Computed values

AlAuNbTi [Pmmm, no. 47]
functional: DFT-r2SCAN
compression modulus: 153 GPa

Ca2TeI2 [R-3m]
functional: rVV10
compression modulus: 21 GPa

C4H8CdCl2N8 [P21/c, no. 14]
functional: r²SCAN+rVV10
compression modulus: 21 GPa

La4YAs5 [I4/m]
functional: r²SCAN+rVV10
compression modulus: 74 GPa

KOH·H2O [P21/c]
functional: DFT-r2SCAN
compression modulus: 28 GPa

C13H15O4P [P21, no. 4]
functional: r²SCAN+rVV10
compression modulus: 15 GPa

GeNi2Zn [P4/mmm, no. 123]
functional: DFT-r2SCAN
compression modulus: 174 GPa

C2IrZr4 [Cmcm, no. 63]
functional: DFT-r2SCAN
compression modulus: 183 GPa

NaAlTe2 [P-3m1]
functional: MACE-MPA-0 (machine-learned potential)
compression modulus: 32 GPa

GaS2 [P-1, no. 2]
functional: r²SCAN+rVV10
compression modulus: 26 GPa

GaMg2Sc [P4/mmm, no. 123]
functional: DFT-r2SCAN
compression modulus: 60 GPa

Rh7Tl [Fm-3m]
functional: PET-OMat-S (machine-learned potential)
compression modulus: 217 GPa

CuNTi2 [Cmcm, no. 63]
functional: DFT-r2SCAN
compression modulus: 182 GPa

Be2Ca3Si3 [Cmcm, no. 63]
functional: DFT-PBEsol
compression modulus: 61 GPa

Cr3FeO8Zn2 [R-3m, no. 166]
functional: r²SCAN+U
compression modulus: 195 GPa

Ag2CdO4 [I41/a, no. 88]
functional: r²SCAN+U
compression modulus: 123 GPa

As2BiLa4Te [P2/m, no. 10]
functional: PET-MAD-S 1.6 (machine-learned potential)
compression modulus: 53 GPa

NiPt4Si3Sr2 [P-4m2, no. 115]
functional: DFT-r2SCAN
compression modulus: 130 GPa

YPd2Ge2 [P4/nmm]
functional: DFT-r2SCAN
compression modulus: 126 GPa

BiNaO6Tc2 [Pmn21, no. 31]
functional: r²SCAN+rVV10
compression modulus: 189 GPa

O7Ta2Zr [Cm, no. 8]
functional: DFT-r2SCAN
compression modulus: 187 GPa

AuGeLa [P63mc, no. 186]
functional: DFT-r2SCAN
compression modulus: 86 GPa

AgMn2GaTe4 [I-42m]
functional: MACE-MPA-0 (machine-learned potential)
remark: not the ground state
compression modulus: 38 GPa

Sr2Pd3Zn [P63/mmc]
functional: DFT-r2SCAN
compression modulus: 76 GPa